First-principles data

r²SCAN run on Pb3ZnO4 (P213) finished: calculated Kane energy parameter of the lowest vertical band-to-band transition = 0.16 eV
r2SCAN+U run on wolframite-type MnMoO4 (P2/c) finished: calculated Kane energy parameter of the lowest vertical band-to-band transition = 0.13 eV, calculated absorption onset relative to the band gap = 0.16 eV, birefringence at a wavelength of 589 nm = 1.010, index of refraction n for 589 nm light = 3.55; vs expt.: MnMoO4 (C2/m): refractive index 2.11 (mean index, strongly birefringent)
r²SCAN run on orthorhombic Sr(N3)2 (strontium diazide) (Fddd) finished: calculated Kane energy parameter of the lowest vertical band-to-band transition = 0.01 eV